crystal  space group  case  functional  remark  result
calcium iron molybdenum oxide Ca3Fe4Mo6O24  P-1, no. 2  -  hybrid DFT (HSE06)  -  calculated direct band gap 1.75 eV
strontium iron scandium oxide Sr2FeScO5  Cmc21, no. 36  -  r2SCAN+U  -  electron effective mass for density of states calculations 21 m_0; NC (300 K) 2.3e+21 per cm³; separation between the lowest conduction band and the next one of the same spin 0.00 eV; hole effective mass mh* 2.8 m_0; hole density-of-states effective mass 3.3 m_0; effective valence band density of states (300 K) 1.5e+20 per cm³
strontium yttrium oxide SrY2O4  Cmcm, no. 63  p-type conduction  HSE06+SOC  -  peak thermoelectric power factor per relaxation time at 300 K 14 ×10¹⁰ W/(m K² s); peak thermoelectric power factor per relaxation time at 600 K 27 ×10¹⁰ W/(m K² s); peak thermoelectric power factor per relaxation time at 900 K 35 ×10¹⁰ W/(m K² s)
In4PAs3  Amm2  -  DFT (PBEsol)  -  Debye temperature from elastic constants 247.3 K
Cs3KAg2Sb2  Pm  neutral Sb vacancy (9-fold site), 32-atom cell, from the pure elements  hybrid DFT (HSE06)  -  energy of formation 2.96 eV
Y3RhPd2 intermetallic  P4/mmm, no. 123  -  DFT (r2SCAN)  -  yttrium 4d density of states at the Fermi energy per eV per yttrium atom 0.56; rhodium 4d density of states at the Fermi energy per eV per rhodium atom 0.65; palladium 4d density of states at the Fermi energy per eV per palladium atom 0.15
RhZnIn intermetallic  Cmcm, no. 63  -  DFT (r2SCAN)  -  interband part of Im ε(ω) at a photon energy of 3 eV 12; interband part of Im ε(ω) at a photon energy of 5 eV 10
ordered Mg0.5Cd0.5GeP2  I-4, no. 82  (110)-oriented surface  DFT (r2SCAN)  -  surface energy σ 0.78 J m-2
VWMoRu intermetallic  F-43m, no. 216  -  MS2  -  calculated band gap Eg 0.00 eV
Hf2AlBi3 intermetallic  P-4m2, no. 115  -  DFT (r2SCAN)  -  reflectance trough wavelength 690 nm; reflectance R(λ_dip) 46 %
Ca2IrPd3Ga4 intermetallic  C222, no. 21  Cd_Ga defect (site 1 of 3), 1/12 substitution  DFT (r2SCAN)  -  length of lattice vector a 5.989 Å; unit cell dimension b 6.020 Å; unit-cell edge length c 10.42 Å; mean dopant-site bond length (CN = 4) 2.683 Å; change in average atomic volume 1.192 %
BaSrZnP2  Cmc21  -  r2SCAN+SOC  The undoped crystal's own electrons and holes change the coefficient by 10 μV/K or more up to 10¹⁸ per cm³ at 900 K, and the second set's often at heavier doping and lower temperature too. Those values hang on the gap, and on giving electrons and holes the same relaxation time. r2SCAN usually makes a gap too narrow. HSE06 gives these bands a gap of 1.28 eV  S_undoped(600 K) -206 uV/K; S_undoped(900 K) -173 uV/K